DFT results

- Ti(PO4)F [C2/c]: DFT-r2SCAN E<sub>form</sub> -2.95 eV/atom
- RbCuZrSe<sub>2</sub>S [Cmcm, #63]: DFT-r2SCAN electron m* (∥ a) 0.26 m₀, electron effective mass along [010] 6.2 m₀, m<sub>e</sub>* along c 6.7 m₀